DFT results

r²SCAN gives tetragonal Mg₆PtGa (No. 139) a reflectance (450 nm) of 77 %, a reflectance (550 nm) of 82 %, a reflectance (633 nm) of 82 % and a reflectance (650 nm) of 81 %.